First-principles data

Compound, Symmetry, System, Functional, Result
C₁₆H₁₀BrN₄O₃Re, No. 2, -, r2SCAN+rVV10, volume 11.5 Å³/atom
InAu₂Ho, No. 225, -, r2SCAN, holmium 5d density of states at the Fermi energy per eV per holmium atom 0.66; gold 5d density of states at the Fermi energy per eV per gold atom 0.085; indium 5s density of states at the Fermi energy per eV per indium atom 0.036; indium 5p density of states at the Fermi energy per eV per indium atom 0.45
Fe₃Ta₄, No. 191, (10-12) facet, r2SCAN, surface energy 2.82 J m⁻²
SnMg₂GeN₄, No. 31, oxygen at an interstitial site, "r2SCAN, against HSE06's band edges", donor ionization energy ΔED from the conduction band edge 1.55 eV; acceptor level above the VBM 2.32 eV; deepest defect level measured from the nearest band edge 1.18 eV
SnZnP₂O₇, No. 2, -, r2SCAN, electron effective mass at 21° from [11−1] 1.5 m₀; conduction-band effective mass 14° off the ac-plane normal 2.8 m₀; effective electron mass at 19° to the c direction 5.7 m₀
CdNa₂SiSe₄, No. 121, -, DD-r2SCANH, calculated band gap 2.67 eV
CuFr₄Si₂O₇, No. 2, -, r2SCAN, Cu 3d PDOS per atom integrated over occupied states 9.3; centre of gravity of the occupied Cu 3d states with respect to the top of the valence band -2.47 eV; Si 3p PDOS per atom integrated over occupied states 0.9; centre of gravity of the occupied Si 3p states with respect to the top of the valence band -4.75 eV; O 2p PDOS per atom integrated over occupied states 5.2; centre of gravity of the occupied O 2p states with respect to the top of the valence band -3.02 eV
BeZnTe₂, No. 122, -, HSE06, calculated direct band gap 2.85 eV; calculated Eg (with SOC) 2.46 eV; D_calc 5.38 g cm⁻³; formation energy ΔEcp relative to the most competing phases 11 meV atom⁻¹
ZrNp₂K₃S₆, No. 12, -, r2SCAN+rVV10, S 3p PDOS per atom integrated over occupied states 4.8; centroid of the occupied S 3p PDOS (EF = 0) -4.04 eV
GaCuI₂Br₂, No. 5, -, r2SCAN+rVV10, bromine electric field gradient (Vzz) 34.4 ×10²¹ V/m²; asymmetry parameter of the electric field gradient at Br 0.60; magnitude of the Br quadrupole coupling constant 257 MHz; max. NQR freq. (Br) 136 MHz
BaSrRhNiO6, F-43m, -, HSE06, wavenumber of the lowest-lying optical phonon at the Brillouin zone centre (negative if imaginary) -30.85 cm^-1
Cu₂Pd₅La₅, No. 12, -, r2SCAN, unscreened plasma energy of the conduction electrons 2.84 eV; smallest principal Drude plasma energy ħω_p 2.24 eV; lowest-energy plasmon 10.52 eV; −Re(ε)/Im(ε) at a wavelength of 633 nm 0.18; solar absorptivity of the opaque material 44 %; luminous transmittance T_lum for a 10 nm thin film 35 %